Computed values

[r2SCAN] AlCoF6 (space group R-3) (remark: doubtful: the run may have ended in a false, metastable or unconverged electronic or spin state): lowest zone-centre optic mode frequency (negative when imaginary) = -633.8 cm⁻¹
[r2SCAN] ZnTa2O6 (space group P321), at 600 K: grain-interior phonon thermal conductivity parallel to a at 100 nm grain size = 2.3 W m⁻¹ K⁻¹, b-axis κph within one 100 nm crystallite = 2.3 W m⁻¹ K⁻¹, κL ∥ c (within one 100 nm grain) = 2.8 W m⁻¹ K⁻¹
[r2SCAN] TaV2P6 (space group C2/m): D_calc = 5.99 g cm⁻³, decomposition energy ΔEd (compound minus competing phases) = 26 meV per atom, E_coh per atom = 4.84 eV atom⁻¹, density of states at the Fermi level = 0.08 per eV per atom
[HSE06] Na3Tm2ScTe6 (space group C2/m) (remark: 4f levels left out): calculated direct gap Eg^dir = 2.43 eV, calculated energy gap including spin-orbit interaction = 1.37 eV, calculated direct gap Eg,dir with spin-orbit coupling included = 2.13 eV
[r2SCAN shifted to the HSE06 gap] RhGeSe (space group P21): calculated absorption edge offset above Eg = 0.32 eV, threshold energy for direct absorption of 10 per micrometer = 1.12 eV, α_dir(589 nm) = 34 per μm, ideal PCE at 0.5 μm absorber thickness (direct transitions only) = 17.8 %
[r2SCAN] BiCa2Rh2 (space group C2/c): imaginary part of the dielectric constant due to interband transitions at 0.5 eV = 51, imaginary part of the dielectric constant due to interband transitions at 0.75 eV = 29, imaginary part of the dielectric constant due to interband transitions at 1 eV = 25, imaginary part of the dielectric constant due to interband transitions at 1.25 eV = 24, imaginary part of the dielectric constant due to interband transitions at 1.5 eV = 26, imaginary part of the dielectric constant due to interband transitions at 2 eV = 15
[r2SCAN with HSE06 band edges] Ca4GeN4 (space group P21/c), Al on Ge's site: ZPL position for electron capture by a center of charge 0 = 1.60 eV, Franck–Condon shift for electron capture at charge 0 = 0.61 eV, mean phonon energy ħω for electron capture at q = 0 = 59 meV, lower-bound Huang-Rhys factor for capture of an electron by the defect with charge 0 = 10.3, classical electron capture barrier ΔEb (initial charge 0) = 0.40 eV, free-to-bound emission peak (radiative electron capture, initial q = 0) = 0.99 eV
[r2SCAN+rVV10 shifted to the HSE06 gap] Ag2Br2HgSe (space group Cmc21): static refractive index n(0) = 2.34, optical dielectric constant = 5.47, RI at 589 nm = 2.50, birefringence Δn at long wavelengths = 0.061, double refraction for 589 nm light = 0.070, threshold energy for direct absorption of 1 per micrometer = 2.49 eV
[r2SCAN] CaIn4Ti2 (space group I4/mmm): N(E) within ~0.2 eV of EF = 0.839 states/eV per atom, Voigt–Reuss–Hill shear modulus = 43.77 GPa, E_Hill = 109.9 GPa, elastic modulus C11 = 117.7 GPa, elastic modulus C12 = 61.91 GPa, elastic modulus C13 = 48.19 GPa
[HSE06] Cu2HgSe2SiTe2 (space group C2), Sb_Te, 1 of 8 replaced: calculated largest energy gap near the Fermi level = 0.560 eV, calculated gap between the highest occupied and lowest unoccupied levels = 0.000 eV
[r2SCAN+U shifted to the HSE06 gap] Sr2Fe(BO3)2 (space group C2/m): static refractive index n(0) = 1.78, optical dielectric constant = 3.18, RI at 589 nm = 1.81, birefringence Δn at long wavelengths = 0.063, double refraction for 589 nm light = 0.068, reciprocal dispersive power = 51
[HSE06] Ba5P2OS (space group Cmc21): calculated direct gap Eg^dir = 1.25 eV, calculated energy gap including spin-orbit interaction = 1.25 eV